At the HSE level, orthorhombic Rb2MoO2F4 in Cmc21 shows a calculated least direct gap of 5.26 eV and a calculated band gap with spin-orbit coupling of 5.25 eV.
Measurements on CrOCl (Pmmn) find a band gap of 2.8 eV. According to BEEF-vdW, orthorhombic CrOCl in Pmmn has a calculated least direct gap of 0.86 eV.
According to HSE, Sr3Al2HfO8 in P-3m1 has a calculated least direct gap of 5.31 eV, a calculated band gap with spin-orbit coupling of 5.22 eV and a calculated least direct gap with spin-orbit coupling of 5.30 eV.
According to HSE, tetragonal Zn2SnGeAs4 in I-4 has a calculated least direct gap of 0.88 eV, a calculated band gap with spin-orbit coupling of 0.76 eV and a calculated least direct gap with spin-orbit coupling of 0.76 eV.